cesium platinum phosphide Cs4PtP2 (R-3m) | r2SCAN+rVV10 shifted to the HSE06 gap | long-wavelength limit of the optical refractive index n∞: 2.55 | high-frequency dielectric constant: 6.48 | zero-frequency electronic birefringence Δn(0): 0.964 | 589 nm birefringence: 1.960 | direct absorption onset at α = 1 μm⁻¹: 1.17 eV | theoretical absorption onset relative to the band gap: 0.18 eV
RhP3O9 (P-1) | r2SCAN shifted to the HSE06 gap | long-wavelength limit of the optical refractive index n∞: 1.66 | high-frequency dielectric constant: 2.76 | n at 589 nm: 1.68 | zero-frequency electronic birefringence Δn(0): 0.077 | 589 nm birefringence: 0.088 | Vd: 39
ordered CsBr0.4Cl0.6 (C2/m) | r2SCAN+rVV10 shifted to the HSE06 gap | long-wavelength limit of the optical refractive index n∞: 1.60 | high-frequency dielectric constant: 2.56 | n at 589 nm: 1.62 | zero-frequency electronic birefringence Δn(0): 0.011 | 589 nm birefringence: 0.012 | Vd: 42
AgC2O2 (P21/c) | r2SCAN+rVV10 shifted to the HSE06 gap | long-wavelength limit of the optical refractive index n∞: 2.08 | high-frequency dielectric constant: 4.33 | n at 589 nm: 2.18 | zero-frequency electronic birefringence Δn(0): 0.393 | 589 nm birefringence: 0.465 | Vd: 14
lithium uranium bromide LiUBr6 (C2/c) | r2SCAN+rVV10 shifted to the HSE06 gap | long-wavelength limit of the optical refractive index n∞: 1.98 | high-frequency dielectric constant: 3.94 | n at 589 nm: 2.07 | zero-frequency electronic birefringence Δn(0): 0.022 | 589 nm birefringence: 0.029 | Vd: 13
RbMgMoCl6 (P312) | r2SCAN+U+rVV10 shifted to the HSE06 gap | long-wavelength limit of the optical refractive index n∞: 1.73 | high-frequency dielectric constant: 3.00 | n at 589 nm: 1.77 | zero-frequency electronic birefringence Δn(0): 0.017 | 589 nm birefringence: 0.021 | Vd: 30
lithium niobium selenide LiNbSe3 (Cc) | r2SCAN shifted to the HSE06 gap | long-wavelength limit of the optical refractive index n∞: 3.19 | high-frequency dielectric constant: 10.1 | n at 589 nm: 3.02 | zero-frequency electronic birefringence Δn(0): 1.416 | 589 nm birefringence: 0.417 | direct absorption onset at α = 1 μm⁻¹: 1.25 eV
Pb2IF3 (Cmcm) | r2SCAN shifted to the HSE06 gap | long-wavelength limit of the optical refractive index n∞: 2.02 | high-frequency dielectric constant: 4.07 | n at 589 nm: 2.10 | zero-frequency electronic birefringence Δn(0): 0.080 | 589 nm birefringence: 0.108 | Vd: 17
Sr2Cu2TeSeF2 (P4mm) | r2SCAN shifted to the HSE06 gap | long-wavelength limit of the optical refractive index n∞: 2.40 | high-frequency dielectric constant: 5.76 | n at 589 nm: 2.59 | zero-frequency electronic birefringence Δn(0): 0.134 | 589 nm birefringence: 0.217 | direct absorption onset at α = 1 μm⁻¹: 2.37 eV
ordered Cs1.5Na0.5CrO4 (P-3m1) | r2SCAN shifted to the HSE06 gap | long-wavelength limit of the optical refractive index n∞: 1.84 | high-frequency dielectric constant: 3.40 | n at 589 nm: 1.90 | zero-frequency electronic birefringence Δn(0): 0.021 | 589 nm birefringence: 0.023 | Vd: 22
NbOIBr (C2) | r2SCAN+rVV10 shifted to the HSE06 gap | long-wavelength limit of the optical refractive index n∞: 2.53 | high-frequency dielectric constant: 6.38 | n at 589 nm: 3.01 | zero-frequency electronic birefringence Δn(0): 0.435 | 589 nm birefringence: 0.975 | direct absorption onset at α = 1 μm⁻¹: 2.07 eV
rubidium thallium lead fluoride RbTlPbF6 (P312) | r2SCAN shifted to the HSE06 gap | long-wavelength limit of the optical refractive index n∞: 1.56 | high-frequency dielectric constant: 2.43 | n at 589 nm: 1.58 | zero-frequency electronic birefringence Δn(0): 0.067 | 589 nm birefringence: 0.078 | Vd: 30